{"formula": "cubic Rb2NaBiF6", "sg": "Fm-3m", "xc": "HSE06", "calculated direct band gap [eV]": 6.49, "calculated band gap with SOC [eV]": 5.35, "calculated lowest direct bandgap including spin-orbit interaction [eV]": 5.58}
{"formula": "cubic NbNi4Cu", "sg": "F-43m", "xc": "r²SCAN", "bare Drude plasma energy [eV]": 2.47, "position of the lowest plasmon resonance [eV]": 9.60, "plasmonic FOM (−Re ε/Im ε) at 633 nm": 0.34, "solar absorptance at zero transmittance [%]": 35, "visible light transmission (VLT) through a 10 nm film [%]": 20, "mean ε2 over 800–2500 nm (interband only, no Drude term)": 71}
{"formula": "orthorhombic Li2CdGeO4", "sg": "Pmn2_1", "xc": "r2SCANh", "static dielectric constant ε0": 7.0}
{"formula": "KBa3NpS6", "sg": "R-3c", "xc": "r2SCAN+rVV10", "occupied Np 5f band centre relative to the VBM [eV]": -1.05, "sulfur 3p occupation number per atom": 5.0, "occupied S 3p band centre relative to the VBM [eV]": -1.79}
{"formula": "alpha-UO3", "sg": "P-3m1", "case": "(10-10) face, film 16.3 angstroms in thickness", "xc": "GGA-PBEsol", "surface energy γ [J m-2]": 0.68}
{"formula": "rhombohedral CdHgZn2S4", "sg": "R3m", "case": "uniaxial [11-20] strain of -3%", "xc": "MACE-MPA-0 (machine-learned potential)", "wavenumber of the lowest-lying optical phonon at the Brillouin zone centre (negative if imaginary) [1/cm]": 26.48}
{"formula": "hexagonal LaHICl", "sg": "P6_3mc", "xc": "r2SCAN+rVV10", "lanthanum electric field gradient (Vzz) [×10²¹ V/m²]": 9.48, "asymmetry parameter of the electric field gradient at La": 0.00, "abs(CQ) for La [MHz]": 47.2, "highest NQR transition frequency for La [MHz]": 10.1, "hydrogen electric field gradient (Vzz) [×10²¹ V/m²]": -0.37, "asymmetry parameter of the electric field gradient at H": 0.00}
{"formula": "HgI", "sg": "I4/mmm", "xc": "rev-vdW-DF2", "effective mass of electrons [m0]": 0.17}
{"formula": "amorphous In2O3", "case": "Pd on In's site, mean over sites, Fermi level at the valence band's top, against fcc Pd and tetragonal In", "xc": "r²SCAN", "remark": "the same calculation in HSE06 failed its lab check; a learned potential made the glass; only 2 of 6 sites gave a value", "formation energy in charge state -3 [eV]": 10.13}
{"formula": "monoclinic Sb2AsS2", "sg": "C2/m", "case": "Al-on-As substitution (Al_{As}), 1 of 6 replaced", "xc": "r2SCAN+D3(BJ)-ATM", "substitutional energy [eV]": 0.68}
{"formula": "trigonal NaBaYF6", "sg": "P3", "xc": "HSE06", "calculated direct band gap [eV]": 9.25, "calculated band gap with SOC [eV]": 9.00}
{"formula": "AgBi4F13", "sg": "I-4", "case": "holes", "xc": "HSE06+SOC", "remark": "The holes are so heavy that they may hop rather than move in bands, which the calculation assumes", "max. power factor/τ (T = 300 K) [×10¹⁰ W/(m K² s)]": 2.5, "max. power factor/τ (T = 600 K) [×10¹⁰ W/(m K² s)]": 1.7, "max. power factor/τ (T = 900 K) [×10¹⁰ W/(m K² s)]": 1.3}